DFT results

According to r2SCAN+rVV10, triclinic C30H30O4 (#2) has a mean Bader charge (C) of 0.08 e, a mean Bader charge (H) of 0.08 e and a mean Bader charge (O) of -1.20 e.
According to r²SCAN, hexagonal LaNi3In2 (#189) has a mean Bader charge (La) of 1.44 e, a mean Bader charge (Ni) of -0.47 e and a mean Bader charge (In) of -0.02 e.
According to r2SCAN+U, Fr3Ni2O4 (P21/m) has a mean Bader charge (Fr) of 0.83 e, a mean Bader charge (Ni) of 1.07 e and a mean Bader charge (O) of -1.15 e.
At the r²SCAN level, Ce3In5 (Cmcm) shows a mean Bader charge (Ce) of 1.30 e and a mean Bader charge (In) of -0.78 e.